Calculated properties

| Crystal | Space group | System | Theory | Remark | Result |
|---|---|---|---|---|---|
| Y3HfRh4 | P4/mmm | (100) surface, ending in half a plane of Rh over Y3Hf | DFT-r2SCAN | - | average surface stress (f_xx + f_yy)/2 (positive in tension) -0.5 N/m |
| orthorhombic Ce2W2N5H | Amm2 | - | DFT-r2SCAN | - | bulk resistivity times mean free path along the axis where the product is largest 47.6 ×10⁻¹⁶ Ω m²; spin polarization of the current -53 % |
| tetragonal BaSbTe2F | P4/nmm | - | r2SCAN+rVV10 | has imaginary modes; without LO-TO splitting | top zone-centre optical mode 274 cm-1 |
| monoclinic SrGa4Se7 | Pc | temperature: 300 | r2SCAN+rVV10 | - | c-axis phonon thermal conductivity κ_ph at T = 300 K (Boltzmann transport equation, r²SCAN meta-GGA) 0.57 W/(m·K) |